Calculated properties

formula; space group; theory; unit cell volume [Å³]; number of atoms in the cell
RuPdP; F-43m, cubic; r2SCAN+SOC; 171.7; 12